Computed values

Q: What does r2SCAN+rVV10 with independent particles and G0W0's gap, at long wavelengths give for tetragonal Sn2AlLiAs4 (#82) (gap: G0W0, wavelength: 589, thickness: 100)?
A: The long-wave refractive index by independent particles is 3.15 and the long-wave birefringence by independent particles is 0.014.

Q: What does r2SCAN with independent particles and G0W0's gap, at long wavelengths give for rhombohedral MoTaKO6 (#160) (gap: G0W0, wavelength: 285, thickness: 500)?
A: The long-wave refractive index by independent particles is 2.31 and the long-wave birefringence by independent particles is 0.084.

Task: estimate the r2SCAN+rVV10 with independent particles and HSE06's gap, at long wavelengths result for tetragonal NbCsO2F2 (#123) (gap: HSE06, wavelength: 589, thickness: 500).
Answer: long-wave refractive index by independent particles 1.90 and long-wave birefringence by independent particles 0.320

Q: What does r2SCAN+rVV10 with independent particles and HSE06's gap, at long wavelengths give for rhombohedral Sn2K2O3 (gap: HSE06, wavelength: 589, thickness: 500)?
A: The long-wave refractive index by independent particles is 2.16 and the long-wave birefringence by independent particles is 0.202.